DFT results

K1 Te2 Ti1 (R3m, no. 160); TPSS (remark: doubtful: it includes the strain energy of another functional's geometry); formation energy per atom -0.87 eV per atom
Ca2InCuP2 (P-6m2), on the lattice of Ca2AuCuP2; DFT-PBEsol; lowest zone-center optical phonon frequency (negative if imaginary) -148.5 cm^-1
AlGaAsSb (R3m); PET-OMAD-S (machine-learned potential); V/N 25.9 Å3/atom
CsBiCuCl6 (C2); r2SCAN+rVV10; calculated band gap 1.26 eV
O6 Ru1 Sr2 Tm1 (P21/c, no. 14), absolute temperature 600 K; DFT (r2SCAN); median MFP of heat-carrying phonons 9.2 nm; median group velocity vg of the heat carriers 2.7 km s⁻¹; τ_median of heat-conducting phonons 3.2 ps
LaPd2Ga3 (P6/mmm), (10-10) surface; DFT-PBEsol; E_surf 1.19 J/m^2
Ta8 W1 (I4/mmm, no. 139); DFT-PBEsol; compression modulus 219 GPa
K2 N4 Ni1 O12 (Cc, no. 9); r2SCAN+rVV10; shear modulus 9 GPa; Young's modulus E 25 GPa